crystal; symmetry; method; result
Mg2Cd2S2SeTe; Amm2; LDA; "unit-cell volume 419.8 Å³; number of atoms in the cell 16"
tetragonal cupric fluoride; P4_2/mnm, No. 136; PBEsol+U; cell volume (6 atoms) 67.20 Å³
orthorhombic PtPr2S5; Pbam, No. 55; r2SCAN; "cell volume 341.0 Å³; number of atoms in the cell 16"
tetragonal SnPbSe2; P4/mmm, No. 123; SevenNet-l3i5 (machine-learned potential); unit-cell volume (4 atoms) 116.0 Å³
cubic Sb2Ga2PAs3; F-43m, No. 216; PBEsol; "conventional cell volume 1742 Å³; number of formula units Z 8; volume per atom 27.22 Å³"
tetragonal PbSr4Se5; I4/m, No. 87; SOGGA11; "cell volume (Z = 2) 623.4 Å³; volume per atom 31.17 Å³"
rhombohedral Bi2TeI; R-3m, No. 166; optB86b-vdW; "unit cell volume (hexagonal axes) 904.1 Å³; number of formula units Z 6; volume per atom 37.67 Å³"
monoclinic ZnHg3SeS2Te; Cm, No. 8; optPBE-vdW; "cell volume 460.6 Å³; number of formula units Z 2; volume per atom 28.79 Å³"
C18H17ClO2S; P-1; r2SCAN+rVV10; "unit cell volume 749.6 Å³; number of atoms in the cell 78"
TaPt2Ni; Pmmn; EAM (force field); unit cell volume (8 atoms) 116.5 Å³
orthorhombic RhNi2Nb; Pmmn, No. 59; r2SCAN; volume of the conventional unit cell (8 atoms) 103.1 Å³
cubic Al3In2La3O12; Ia-3d, No. 230; r2SCAN; cell volume V (Z = 8) 2109 Å³